First-principles data

Compound	Symmetry	Functional	Result
In4Se3S	No. 186	r2SCAN+rVV10	unit cell volume 459.2 Å³; number of formula units Z 2
In5C3	No. 164	r²SCAN	unit cell volume 1364 Å³; number of atoms in the cell 64